At the MACE-MPA-0 (machine-learned potential) level, rhombohedral GaBiSe2 (No. 166) shows an elastic stiffness constant C44 of 28.57 GPa, a ν_VRH of 0.299, a longitudinal wave speed cL in a polycrystal of 2.932 km s⁻¹, a transverse sound velocity vt of the polycrystalline aggregate of 1.569 km s⁻¹ and a Debye temperature (elastic) of 172.8 K.
According to PET-OMAD-S (machine-learned potential), Pt4Pd (R-3m) has a lowest zone-centre optic mode frequency (negative when imaginary) of 39.59 1/cm.
According to r2SCAN+rVV10, hexagonal K5AuP2 (No. 194) (remark: has imaginary modes; without LO-TO splitting) has a highest-frequency Γ mode without LO–TO splitting of 326 1/cm.
At the r²SCAN level, monoclinic CaPtAs2O8 (No. 12) shows a heat of formation of -1.54 eV per atom.
At the r2SCAN+rVV10 level, tetragonal RbCaBrCl2 (No. 99) shows a Vzz at the Cl nucleus of 2.95 ×10²¹ V/m², a Cl-site field-gradient asymmetry parameter of 0.15, a Cl quadrupolar coupling constant CQ (absolute value) of 5.82 MHz and a highest nuclear quadrupole resonance frequency of chlorine of 2.92 MHz.
At the r²SCAN level, Zr8O3N2 (C2/m) shows a bare intraband plasma frequency ħω_p of 1.75 eV, a minimum unscreened plasma energy over polarizations of 1.50 eV, a lowest plasmon energy ħω_pl of 14.58 eV, a solar absorptivity of the opaque material of 50 %, a visible transmittance T_vis at a film thickness of 10 nm of 28 % and a hyperbolic bandwidth of 0.00 eV.
At the PBEsol level, tetragonal Ca2SeF2 (No. 139) (remark: without LO-TO splitting) shows a highest-frequency Γ mode without LO–TO splitting of 362 1/cm.
At the r2SCAN+U+rVV10 level, rokühnite (FeCl2·2H2O) shows an elastic modulus c11 of 35.3 GPa, an elastic modulus c12 of 24.8 GPa, an elastic modulus c13 of 23.6 GPa, an elastic modulus c22 of 55.5 GPa, an elastic modulus c23 of 27.6 GPa and an elastic modulus c33 of 60.3 GPa.
According to r²SCAN, the (100) face of tetragonal TiTaC2 (No. 123) (terminated by a half-occupied layer of TaC over TiC) has a surface energy per unit area of 2.62 J/m^2.
At the AM05 level, cubic TiMnCoGa (No. 216) (under biaxial strain of -1.6% in the (001) plane) shows a magnetic moment of 0.23 μ_B/atom.
At the r2SCAN+rVV10 with HSE06 band edges level, ThNiSn(100) (F-43m) deposited on BPO4(100) (I-4) shows a valence band discontinuity ΔEv (positive if higher in the film) of 6.58 eV and a conduction band discontinuity ΔEc (positive if higher in the film) of -2.83 eV.
According to r²SCAN, CsRh5Se8 (C2/m) has a me* (DOS) of 3.7 m_e, a 300 K effective density of conduction-band states NC of 1.8e+20 cm⁻³, a CB1–CB2 separation of 0.22 eV, a hole effective mass mh* of 1.2 m_e, a m*_DOS,h of 1.9 m_e and an effective density of states for holes at T = 300 K of 6.4e+19 cm⁻³.